First-principles data

Calculations on amorphous Sb31Ge7S50Se12 with r2SCAN with HSE06's shift (remark: a learned potential made the glass) yield a n(1550 nm) of 2.633.
Calculations on a-S-Ge-Te-Se (32 at.% Ge, 18 at.% Te and 12 at.% Se, balance S) with r2SCAN with HSE06's shift (remark: a learned potential made the glass) yield a n(1550 nm) of 2.541.